Compound, Space group, Method, Result
LiAgCl₄, C2/m, r²SCAN, unit-cell volume 275.6 Å³; number of atoms in the cell 12; volume per atom 22.97 Å³
La₂InTe, P4/mmm, r²SCAN, unit-cell volume (Z = 1) 125.2 Å³
YCo₂NiB, P4/mmm, r²SCAN, unit-cell volume 60.95 Å³; number of formula units Z 1
Cs₂K₂ZnBi₂, R3̄m, SevenNet-0 (machine-learned potential), "unit-cell volume (hexagonal axes, 21 atoms) 1118 Å³; volume per atom 53.26 Å³"
SbI₃Br₂Cl₆, P1̄, HSE06+D3(BJ), unit-cell volume 385.6 Å³; number of atoms in the cell 12; volume per atom 32.14 Å³
barium monosulfide, R3m, AM05, "unit-cell volume (hexagonal axes, Z = 6) 383.9 Å³"
Mo₂CoIr₂Si₄, Imm2, r²SCAN, unit-cell volume (Z = 2) 275.4 Å³
NiPdPt₂Bi₄, P2/m, r²SCAN, unit-cell volume 176.6 Å³; number of formula units Z 1
ZrO2, P42/nmc, PET-OMat-S+D3(BJ) (machine-learned potential), unit-cell volume (6 atoms) 67.85 Å³; volume per atom 11.31 Å³
CaRhSi, P4/nmm, r²SCAN, unit-cell volume 117.2 Å³; number of atoms in the cell 6
RbBr₂Cl, R3m, r²SCAN, "unit-cell volume (hexagonal axes, Z = 3) 397.1 Å³; volume per atom 33.09 Å³"
WTiO₄, P2₁2₁2, SevenNet-l3i5 (machine-learned potential), unit-cell volume 137.1 Å³; number of atoms in the cell 12
GaAs, P63/mmc, HSE, unit-cell volume (Z = 2) 76.07 Å³; volume per atom 19.02 Å³
PtS2, P-3m1, rev-vdW-DF2, unit-cell volume 54.70 Å³; number of atoms in the cell 3
Sc2Pt2Zn, C2/m, r²SCAN, unit-cell volume (Z = 2) 180.1 Å³; volume per atom 18.01 Å³
CdZnSSe, R3m, LDA, unit-cell volume (hexagonal axes) 540.8 Å³; number of formula units Z 6; volume per atom 22.53 Å³
AgSc₃As₂Te₂, P4̄m2, GGA-PBEsol, unit-cell volume 217.2 Å³; number of atoms in the cell 8
Sc₅In₃, Cmmm, GGA-PBEsol, unit-cell volume 354.5 Å³; number of atoms in the cell 16
β-elemental tin, I4₁/amd, r²SCAN, unit-cell volume 110.2 Å³; number of atoms in the cell 4
HfWO5, I4mm, GGA-PBE, unit-cell volume 275.4 Å³; number of atoms in the cell 14
zincblende zinc monosulfide, -, PW91, unit-cell volume 160.7 Å³; number of formula units Z 4; volume per atom 20.08 Å³
FeAl₂, Fmmm, PET-OMat-S (machine-learned potential), unit-cell volume 361.8 Å³; number of atoms in the cell 24
Si₁₆C₁₇, P31m, r²SCAN, unit-cell volume (66 atoms) 672.5 Å³
Pd4Te7Se, P3m1, GGA-PBEsol, unit-cell volume (12 atoms) 279.9 Å³; volume per atom 23.32 Å³